First-principles data

- FeCoPd4 (space group P4/mmm): r²SCAN Co–Pd nearest-neighbor distance 2.62 Å, Fe–Pd nearest-neighbor distance 2.63 Å
- Ta2WCu (space group P4/mmm): r²SCAN Ta–Cu nearest-neighbor distance 2.74 Å, Ta–W nearest-neighbor distance 2.76 Å
- hexagonal AlCaGa (space group P6<sub>3</sub>mc): r²SCAN Ga–Al nearest-neighbor distance 2.68 Å, Ca–Ga nearest-neighbor distance 2.99 Å
- tetragonal AgAu<sub>5</sub>Ba<sub>8</sub> (space group I-4): r²SCAN Ba–Au nearest-neighbor distance 3.28 Å, Ba–Ag nearest-neighbor distance 3.34 Å
- Zr6RuIr5 (space group P2/m): r²SCAN Zr–Ir nearest-neighbor distance 2.74 Å, Zr–Ru nearest-neighbor distance 2.85 Å
- tetragonal B<sub>2</sub>LaN<sub>2</sub>Rh<sub>2</sub>Y (space group P4mm): r²SCAN B–N nearest-neighbor distance 1.46 Å, Rh–B nearest-neighbor distance 2.18 Å, Y–N nearest-neighbor distance 2.35 Å, La–N nearest-neighbor distance 2.42 Å
- orthorhombic AuLa<sub>2</sub>Pd<sub>3</sub> (space group Fmmm): r²SCAN nearest-neighbour Pd–Pd distance 2.64 Å, Pd–Au nearest-neighbor distance 2.68 Å, La–Pd nearest-neighbor distance 2.99 Å
- tetragonal Mg<sub>4</sub>Pt<sub>5</sub>Y (space group P4/mmm): r²SCAN Mg–Pt nearest-neighbor distance 2.75 Å, Y–Pt nearest-neighbor distance 2.93 Å
- SrMg5Ga2 (space group Immm): r²SCAN Mg–Ga nearest-neighbor distance 2.73 Å, Sr–Ga nearest-neighbor distance 3.36 Å
- tetragonal CrPd<sub>2</sub>Rh<sub>5</sub> (space group I4/mmm): r²SCAN Cr–Rh nearest-neighbor distance 2.64 Å, nearest-neighbour Rh–Rh distance 2.64 Å, nearest-neighbour Pd–Pd distance 2.69 Å
- tetragonal Ag<sub>3</sub>Al<sub>4</sub> (space group I4mm): r²SCAN Ag–Al nearest-neighbor distance 2.79 Å, nearest-neighbour Al–Al distance 2.84 Å
- RbInP2O7 (space group P21/c): r²SCAN P–O nearest-neighbor distance 1.50 Å, In–O nearest-neighbor distance 2.11 Å, Rb–O nearest-neighbor distance 2.87 Å
- Sr2InTaO6 (space group P21/c): r²SCAN Ta–O nearest-neighbor distance 1.99 Å, In–O nearest-neighbor distance 2.15 Å, Sr–O nearest-neighbor distance 2.52 Å
- hexagonal AgAu<sub>6</sub>Sn (space group P-6m2): r²SCAN nearest-neighbour Au–Au distance 2.89 Å, Ag–Au nearest-neighbor distance 2.92 Å, Au–Sn nearest-neighbor distance 2.92 Å
- cubic Ag<sub>2</sub>HfIn (space group Fm-3m): r²SCAN Ag–Hf nearest-neighbor distance 2.91 Å, Ag–In nearest-neighbor distance 2.91 Å
- orthorhombic In<sub>4</sub>Rh<sub>4</sub>Y<sub>3</sub> (space group Immm): r²SCAN Rh–In nearest-neighbor distance 2.64 Å, Y–Rh nearest-neighbor distance 2.97 Å
- orthorhombic GaRh<sub>3</sub> (space group Imm2): r²SCAN Rh–Ga nearest-neighbor distance 2.62 Å, nearest-neighbour Rh–Rh distance 2.64 Å
- Tb(CH3ON)2(HCO2)3 (space group C2): r²SCAN N–H nearest-neighbor distance 1.01 Å, H–C nearest-neighbor distance 1.09 Å, C–O nearest-neighbor distance 1.25 Å, Tb–O nearest-neighbor distance 2.32 Å
- orthorhombic Ag<sub>2</sub>RaSe<sub>4</sub>Sn (space group I222): r2SCAN+rVV10 Sn–Se nearest-neighbor distance 2.54 Å, Ag–Se nearest-neighbor distance 2.56 Å, Ra–Se nearest-neighbor distance 3.45 Å
- CoPt12Cu3 (space group P4/mmm): r²SCAN Co–Pt nearest-neighbor distance 2.73 Å, Pt–Cu nearest-neighbor distance 2.73 Å, nearest-neighbour Pt–Pt distance 2.73 Å
- monoclinic CoBr<sub>2</sub>·2H<sub>2</sub>O (space group C2/m): r2SCAN+U+rVV10 O–H nearest-neighbor distance 0.97 Å, Co–O nearest-neighbor distance 2.02 Å, H–Br nearest-neighbor distance 2.34 Å
- monoclinic AsCo<sub>3</sub>Sb<sub>5</sub> (space group P2/m): r²SCAN Co–As nearest-neighbor distance 2.39 Å, Co–Sb nearest-neighbor distance 2.50 Å
- rhombohedral AcBrFI (space group R3m): r2SCAN+rVV10 Ac–F nearest-neighbor distance 2.54 Å, Br–F nearest-neighbor distance 3.20 Å, Ac–I nearest-neighbor distance 3.42 Å
- monoclinic Cr<sub>3</sub>MoSe<sub>8</sub> (space group Pm): r2SCAN+rVV10 Cr–Se nearest-neighbor distance 2.46 Å, Mo–Se nearest-neighbor distance 2.51 Å